Computed values

| crystal | space group | theory | calculated band gap [eV] |
|---|---|---|---|
| As1 Bi1 Li6 | P-6m2 | DFT (r2SCAN) | 0.64 |